Calculated properties

Within r2SCAN, CuFeS2 (space group I-42d) is found to have a density of 4.23 g/cm³, an energy above competing phases of -82 meV/atom and a cohesive energy of 4.16 eV/atom. In experiments on it, the density is 4.2 g/cm³.
Zr3CdN (space group Pm-3m) was studied in r2SCAN, where its net magnetic moment equals 0.00 μB per atom.
NbRuAs (space group Pnma, No. 62) (nonmagnetic calculation) was studied in r2SCAN, where its formation energy equals -0.56 eV per atom.
The (101) surface of Ce2BiN2 (space group I4/mmm) was studied in r2SCAN, where its work function equals 3.92 eV.